First-principles data

| Compound | Symmetry | Method | Result |
|---|---|---|---|
| Bi2Cu2HfO4S2 | I4/mmm | r2SCAN | electric field gradient (EFG) V_zz at oxygen nuclei -1.99 ×10²¹ V/m²; electric field gradient asymmetry η at the oxygen nucleus 0.38; magnitude of the O quadrupole coupling constant 1.23 MHz; frequency of the uppermost O NQR line 0.359 MHz; electric field gradient (EFG) V_zz at sulfur nuclei 2.18 ×10²¹ V/m²; electric field gradient asymmetry η at the sulfur nucleus 0.00 |
| C16H32CoN6O14 | P-1 | r2SCAN+rVV10 | electric field gradient (EFG) V_zz at cobalt nuclei -16.4 ×10²¹ V/m²; electric field gradient asymmetry η at the cobalt nucleus 0.48; magnitude of the Co quadrupole coupling constant 167 MHz; frequency of the uppermost Co NQR line 34.8 MHz |
| BaAgAuBi2 | P21/m | r2SCAN+rVV10 | electric field gradient (EFG) V_zz at barium nuclei -2.20 ×10²¹ V/m²; electric field gradient asymmetry η at the barium nucleus 0.60; magnitude of the Ba quadrupole coupling constant 12.6 MHz; frequency of the uppermost Ba NQR line 6.64 MHz; electric field gradient (EFG) V_zz at silver nuclei -3.23 ×10²¹ V/m²; electric field gradient asymmetry η at the silver nucleus 0.47 |
| Al2CNV4 | P-3m1 | r2SCAN | electric field gradient (EFG) V_zz at aluminum nuclei -3.51 ×10²¹ V/m²; electric field gradient asymmetry η at the aluminum nucleus 0.00; magnitude of the Al quadrupole coupling constant 12.4 MHz; frequency of the uppermost Al NQR line 3.73 MHz; electric field gradient (EFG) V_zz at carbon nuclei 0.17 ×10²¹ V/m²; electric field gradient asymmetry η at the carbon nucleus 0.00 |
| Co2ScZn10 | Cmcm | r2SCAN | electric field gradient (EFG) V_zz at scandium nuclei 1.32 ×10²¹ V/m²; electric field gradient asymmetry η at the scandium nucleus 0.31; magnitude of the Sc quadrupole coupling constant 7.03 MHz; frequency of the uppermost Sc NQR line 1.49 MHz; electric field gradient (EFG) V_zz at cobalt nuclei 2.64 ×10²¹ V/m²; electric field gradient asymmetry η at the cobalt nucleus 0.86 |
| Cs2PbZrO4 | Pmmn | r2SCAN | electric field gradient (EFG) V_zz at cesium nuclei 12.8 ×10²¹ V/m²; electric field gradient asymmetry η at the cesium nucleus 0.08; magnitude of the Cs quadrupole coupling constant 1.06 MHz; frequency of the uppermost Cs NQR line 0.227 MHz; electric field gradient (EFG) V_zz at lead nuclei -34.2 ×10²¹ V/m²; electric field gradient asymmetry η at the lead nucleus 0.84 |
| MnNi4Pt | Cmmm | r2SCAN | electric field gradient (EFG) V_zz at manganese nuclei 1.67 ×10²¹ V/m²; electric field gradient asymmetry η at the manganese nucleus 0.31; magnitude of the Mn quadrupole coupling constant 13.4 MHz; frequency of the uppermost Mn NQR line 3.93 MHz |
| AgMnSnSe4 | Imma | r2SCAN | electric field gradient (EFG) V_zz at tin nuclei -4.42 ×10²¹ V/m²; electric field gradient asymmetry η at the tin nucleus 0.43 |
| cesium uranyl bromide | P21/c | r2SCAN+rVV10 | electric field gradient (EFG) V_zz at cesium nuclei 1.59 ×10²¹ V/m²; electric field gradient asymmetry η at the cesium nucleus 0.74; magnitude of the Cs quadrupole coupling constant 0.131 MHz; frequency of the uppermost Cs NQR line 0.027 MHz; electric field gradient (EFG) V_zz at uranium nuclei 65.6 ×10²¹ V/m²; electric field gradient asymmetry η at the uranium nucleus 0.03 |
| Tm2O3 | Ia-3 | r2SCAN | electric field gradient (EFG) V_zz at oxygen nuclei 1.49 ×10²¹ V/m²; electric field gradient asymmetry η at the oxygen nucleus 0.47; magnitude of the O quadrupole coupling constant 0.925 MHz; frequency of the uppermost O NQR line 0.267 MHz |
| P3Sc2Y | Immm | r2SCAN | electric field gradient (EFG) V_zz at yttrium nuclei -2.13 ×10²¹ V/m²; electric field gradient asymmetry η at the yttrium nucleus 0.06; electric field gradient (EFG) V_zz at scandium nuclei 0.81 ×10²¹ V/m²; electric field gradient asymmetry η at the scandium nucleus 0.00; magnitude of the Sc quadrupole coupling constant 4.31 MHz; frequency of the uppermost Sc NQR line 0.924 MHz |
| F4LiU | C2/c | r2SCAN+U | electric field gradient (EFG) V_zz at lithium nuclei 0.072 ×10²¹ V/m²; electric field gradient asymmetry η at the lithium nucleus 0.74; magnitude of the Li quadrupole coupling constant 0.069 MHz; frequency of the uppermost Li NQR line 0.038 MHz |
| Ca4K2O16Si4U | P-1 | r2SCAN | electric field gradient (EFG) V_zz at potassium nuclei -1.96 ×10²¹ V/m²; electric field gradient asymmetry η at the potassium nucleus 0.52; magnitude of the K quadrupole coupling constant 2.86 MHz; frequency of the uppermost K NQR line 1.49 MHz; electric field gradient (EFG) V_zz at uranium nuclei 78.9 ×10²¹ V/m²; electric field gradient asymmetry η at the uranium nucleus 0.76 |
| As4NiPd3Ti2Zr | Pm | r2SCAN | electric field gradient (EFG) V_zz at zirconium nuclei 4.64 ×10²¹ V/m²; electric field gradient asymmetry η at the zirconium nucleus 0.99; magnitude of the Zr quadrupole coupling constant 19.7 MHz; frequency of the uppermost Zr NQR line 5.23 MHz; electric field gradient (EFG) V_zz at nickel nuclei 1.51 ×10²¹ V/m²; electric field gradient asymmetry η at the nickel nucleus 0.99 |
| BaSrCu2 | P-6m2 | r2SCAN+rVV10 | electric field gradient (EFG) V_zz at barium nuclei -5.79 ×10²¹ V/m²; electric field gradient asymmetry η at the barium nucleus 0.00; magnitude of the Ba quadrupole coupling constant 33.0 MHz; frequency of the uppermost Ba NQR line 16.5 MHz; electric field gradient (EFG) V_zz at strontium nuclei -0.59 ×10²¹ V/m²; electric field gradient asymmetry η at the strontium nucleus 0.00 |
| BaPRh2Sn | I4mm | r2SCAN | electric field gradient (EFG) V_zz at barium nuclei -8.45 ×10²¹ V/m²; electric field gradient asymmetry η at the barium nucleus 0.00; magnitude of the Ba quadrupole coupling constant 48.2 MHz; frequency of the uppermost Ba NQR line 24.1 MHz; electric field gradient (EFG) V_zz at rhodium nuclei 3.16 ×10²¹ V/m²; electric field gradient asymmetry η at the rhodium nucleus 0.42 |
| FeAt2 | Ibam | r2SCAN+rVV10 | electric field gradient (EFG) V_zz at iron nuclei -4.04 ×10²¹ V/m²; electric field gradient asymmetry η at the iron nucleus 0.02; electric field gradient (EFG) V_zz at astatine nuclei -57.0 ×10²¹ V/m²; electric field gradient asymmetry η at the astatine nucleus 0.88 |
| V2FeRh | P4/mmm | r2SCAN | electric field gradient (EFG) V_zz at rhodium nuclei 0.32 ×10²¹ V/m²; electric field gradient asymmetry η at the rhodium nucleus 0.00 |
| CuPtRhZr | Pmmm | r2SCAN | electric field gradient (EFG) V_zz at zirconium nuclei 2.36 ×10²¹ V/m²; electric field gradient asymmetry η at the zirconium nucleus 0.56; magnitude of the Zr quadrupole coupling constant 10.0 MHz; frequency of the uppermost Zr NQR line 2.85 MHz; electric field gradient (EFG) V_zz at rhodium nuclei -9.70 ×10²¹ V/m²; electric field gradient asymmetry η at the rhodium nucleus 0.70 |
| Sr5Mg4Ag | P4/mmm | r2SCAN | electric field gradient (EFG) V_zz at silver nuclei -1.94 ×10²¹ V/m²; electric field gradient asymmetry η at the silver nucleus 0.00 |
| BaBeN3Np | P-1 | r2SCAN | electric field gradient (EFG) V_zz at barium nuclei -15.6 ×10²¹ V/m²; electric field gradient asymmetry η at the barium nucleus 0.38; magnitude of the Ba quadrupole coupling constant 89.0 MHz; frequency of the uppermost Ba NQR line 45.5 MHz; electric field gradient (EFG) V_zz at beryllium nuclei 0.94 ×10²¹ V/m²; electric field gradient asymmetry η at the beryllium nucleus 0.59 |
| Ba3In3Pd | C2/m | r2SCAN | electric field gradient (EFG) V_zz at palladium nuclei -7.89 ×10²¹ V/m²; electric field gradient asymmetry η at the palladium nucleus 0.21; magnitude of the Pd quadrupole coupling constant 126 MHz; frequency of the uppermost Pd NQR line 37.5 MHz |
| TiVB | Cmcm | r2SCAN | electric field gradient (EFG) V_zz at titanium nuclei 0.91 ×10²¹ V/m²; electric field gradient asymmetry η at the titanium nucleus 0.94; magnitude of the Ti quadrupole coupling constant 5.43 MHz; frequency of the uppermost Ti NQR line 1.05 MHz; electric field gradient (EFG) V_zz at vanadium nuclei -0.95 ×10²¹ V/m²; electric field gradient asymmetry η at the vanadium nucleus 0.93 |
| AsCoV6 | Pm-3 | r2SCAN | electric field gradient (EFG) V_zz at vanadium nuclei -3.86 ×10²¹ V/m²; electric field gradient asymmetry η at the vanadium nucleus 0.07; magnitude of the V quadrupole coupling constant 4.85 MHz; frequency of the uppermost V NQR line 1.04 MHz; electric field gradient (EFG) V_zz at cobalt nuclei 0.00 ×10²¹ V/m²; electric field gradient (EFG) V_zz at arsenic nuclei 0.00 ×10²¹ V/m² |
| La6Ni2N | P21/c | r2SCAN | electric field gradient (EFG) V_zz at nickel nuclei 7.28 ×10²¹ V/m²; electric field gradient asymmetry η at the nickel nucleus 0.34; magnitude of the Ni quadrupole coupling constant 28.5 MHz; frequency of the uppermost Ni NQR line 14.5 MHz; electric field gradient (EFG) V_zz at nitrogen nuclei -0.75 ×10²¹ V/m²; electric field gradient asymmetry η at the nitrogen nucleus 0.48 |
| NbRh2Ta | P4/mmm | r2SCAN | electric field gradient (EFG) V_zz at tantalum nuclei -2.46 ×10²¹ V/m²; electric field gradient asymmetry η at the tantalum nucleus 0.00; magnitude of the Ta quadrupole coupling constant 188 MHz; frequency of the uppermost Ta NQR line 40.4 MHz; electric field gradient (EFG) V_zz at niobium nuclei -0.44 ×10²¹ V/m²; electric field gradient asymmetry η at the niobium nucleus 0.00 |
| CsKNaSb | P-3m1 | r2SCAN+rVV10 | electric field gradient (EFG) V_zz at cesium nuclei -2.33 ×10²¹ V/m²; electric field gradient asymmetry η at the cesium nucleus 0.00; magnitude of the Cs quadrupole coupling constant 0.193 MHz; frequency of the uppermost Cs NQR line 0.041 MHz; electric field gradient (EFG) V_zz at potassium nuclei -0.63 ×10²¹ V/m²; electric field gradient asymmetry η at the potassium nucleus 0.00 |
| LiHgGaCl4 | C2/m | r2SCAN+rVV10 | electric field gradient (EFG) V_zz at lithium nuclei -0.025 ×10²¹ V/m²; magnitude of the Li quadrupole coupling constant 0.024 MHz; frequency of the uppermost Li NQR line 0.012 MHz; electric field gradient (EFG) V_zz at gallium nuclei 0.84 ×10²¹ V/m²; electric field gradient asymmetry η at the gallium nucleus 0.88 |
| Ag3Cl2CoF6 | P-1 | r2SCAN+U | electric field gradient (EFG) V_zz at cobalt nuclei 12.1 ×10²¹ V/m²; electric field gradient asymmetry η at the cobalt nucleus 0.04; magnitude of the Co quadrupole coupling constant 123 MHz; frequency of the uppermost Co NQR line 26.4 MHz; electric field gradient (EFG) V_zz at chlorine nuclei 17.0 ×10²¹ V/m²; electric field gradient asymmetry η at the chlorine nucleus 0.34 |
| NbOScZr2 | P4/mmm | r2SCAN | electric field gradient (EFG) V_zz at scandium nuclei -1.80 ×10²¹ V/m²; electric field gradient asymmetry η at the scandium nucleus 0.00; magnitude of the Sc quadrupole coupling constant 9.59 MHz; frequency of the uppermost Sc NQR line 2.06 MHz; electric field gradient (EFG) V_zz at zirconium nuclei -2.45 ×10²¹ V/m²; electric field gradient asymmetry η at the zirconium nucleus 0.15 |
| Cs3YU2Se6 | C2/m | r2SCAN+rVV10 | electric field gradient (EFG) V_zz at yttrium nuclei 1.12 ×10²¹ V/m²; electric field gradient asymmetry η at the yttrium nucleus 0.09 |
| BaH6Ni | R-3m | r2SCAN | electric field gradient (EFG) V_zz at barium nuclei 4.23 ×10²¹ V/m²; electric field gradient asymmetry η at the barium nucleus 0.00; magnitude of the Ba quadrupole coupling constant 24.1 MHz; frequency of the uppermost Ba NQR line 12.1 MHz; electric field gradient (EFG) V_zz at nickel nuclei -1.74 ×10²¹ V/m²; electric field gradient asymmetry η at the nickel nucleus 0.00 |